r2SCAN+rVV10 predicts that AuAsSe (Pca21) has a theoretical monolayer band gap of 1.47 eV, a theoretical lowest single-layer direct bandgap of 1.68 eV and a theoretical Eg (monolayer, with SOC) of 1.44 eV.